Computed values

Compound; Symmetry; Functional; Result; expt.
orthorhombic ScIn3F6 (scandium indium fluoride); #69; DFT-r2SCAN; calculated smallest direct band-gap energy Eg,dir 1.67 eV; -
RhSnF7; Imma; DFT-HSE06; calculated smallest direct band-gap energy Eg,dir 3.50 eV; -
Mg3V2O8; Cmce; DFT-r2SCAN; calculated smallest direct band-gap energy Eg,dir 3.72 eV; optical gap 3.85 eV (fundamental absorption boundary, optical absorption)
C12H8CuIN4; P-1; DFT-HSE06; "calculated smallest direct band-gap energy Eg,dir 2.39 eV; calculated band gap including spin-orbit coupling 2.29 eV; calculated lowest direct bandgap including spin-orbit interaction 2.34 eV"; -
La4BiHO3Te; Pmm2; DFT-HSE06; "calculated smallest direct band-gap energy Eg,dir 0.27 eV; density 7.05 g/cm^3; energy above the lowest-energy combination of other phases 22 meV/atom"; -
tetragonal RbNaO (rubidium sodium oxide); #129; DFT-HSE06; "calculated smallest direct band-gap energy Eg,dir 3.80 eV; calculated band gap including spin-orbit coupling 3.66 eV"; -
RbRaAs; Pnma; DFT-HSE06; calculated smallest direct band-gap energy Eg,dir 1.05 eV; -
RaNiOsO6; P312; DFT-HSE06; "calculated smallest direct band-gap energy Eg,dir 1.38 eV; calculated band gap including spin-orbit coupling 1.33 eV"; -
CuMg2InS4; Pmn21; r²SCAN+rVV10; calculated smallest direct band-gap energy Eg,dir 1.54 eV; -
monoclinic Rb3AcBi2Se6 (rubidium actinium bismuth selenide); #12; DFT-HSE06; "calculated smallest direct band-gap energy Eg,dir 2.73 eV; calculated band gap including spin-orbit coupling 2.08 eV; calculated lowest direct bandgap including spin-orbit interaction 2.10 eV"; -
vacancy-ordered double perovskite PdRb2Cl6; -; DFT-HSE06; "calculated smallest direct band-gap energy Eg,dir 2.29 eV; calculated band gap including spin-orbit coupling 2.25 eV"; -
Tl2CdVF6; Fm-3m; DFT-HSE06; calculated smallest direct band-gap energy Eg,dir 1.53 eV; -
trigonal MnTl2TeO6; #163; DFT-HSE06; "calculated smallest direct band-gap energy Eg,dir 2.02 eV; calculated band gap including spin-orbit coupling 1.57 eV"; -
LiBi2TaS6; R3; DFT-HSE06; "calculated smallest direct band-gap energy Eg,dir 1.93 eV; calculated band gap including spin-orbit coupling 1.50 eV; calculated lowest direct bandgap including spin-orbit interaction 1.54 eV"; -
rhombohedral Rb3K3HgF8 (rubidium potassium mercury fluoride); #166; DFT-HSE06; "calculated smallest direct band-gap energy Eg,dir 5.21 eV; calculated band gap including spin-orbit coupling 5.09 eV; calculated lowest direct bandgap including spin-orbit interaction 5.11 eV"; -
epsilon-TeI4; -; r²SCAN+rVV10; calculated smallest direct band-gap energy Eg,dir 1.79 eV; -